Simulation summary

DFT (r2SCAN) predicts that cubic Fe17Ni12 [I-43m, No. 217] has a total magnetic moment per formula unit of 57.74 μB.
DFT (r2SCAN) predicts that orthorhombic Nb4CN2 [Cmmm, No. 65] has a total magnetic moment per formula unit of 0.00 μB.